DFT results

InAuSc (space group P-62m) by optPBE-vdW => cell volume V (Z = 3) 189.0 Å³